DFT results

## V2Ru4ZnSi in P4/nmm, no. 129, +4.5% biaxial strain in (100), no Poisson relaxation
r2SCAN results
density of states within about 0.4 eV of the Fermi energy: 0.354 states/eV per atom
⟨σ∥⟩ (tension positive): 21.14 GPa

## Mn2FeSnN in P4/mmm, no. 123
r2SCAN results
imaginary part of the interband dielectric function at 3 eV: 14
imaginary part of the interband dielectric function at 5 eV: 8.4

## Fm-3m BaF2(111) on R-3m Bi2Te3(0001)
r2SCAN+rVV10 results
work of separation W_sep: 0.296 J/m^2
shortest interfacial contact distance: 3.56 Å
interfacial dipole shift: -0.0840 eV

## glassy O-Ti (33.3 at.% Ti, balance O), interstitial Ag, average over sites
HSE06 results
remark: this method failed its lab check; a learned potential made the glass; the carrier often lies away from the defect
(+/0) thermodynamic transition level above the valence band edge: 3.61 eV
donor ionization energy (+/0): 0.63 eV
acceptor ionization energy (0/−): 3.58 eV
(0/−) thermodynamic transition level below the conduction band edge: 0.66 eV
(+/−) thermodynamic transition level above the valence band edge: 3.60 eV
(+/−) thermodynamic transition level below the conduction band edge: 0.64 eV